First-principles data

compound, space group, theory, density of states at the Fermi energy including spin-orbit interaction [per eV per atom]
Sb3TeSe6, P2_1/m, r2SCAN+rVV10, 0.11